First-principles data

Within DFT-HSE06, copper(II) telluride in P4/nmm, #129 is found to have a calculated energy gap of 0.00 eV.